Computed values

Q: What does r2SCAN give for SrLaZn10 (Pmmm)?
A: The ratio of the second-largest to the largest principal plasma energy is 0.78, the integrated solar absorptance A_sol of an optically flat surface is 35 %, the daylight transmittance at a film thickness of 200 nm is 0.00 %, the −ε′/ε″ (555 nm) is 0.27, the reflectivity at 555 nm is 64 % and the 555 nm reflectivity contrast between light polarizations is 2 points.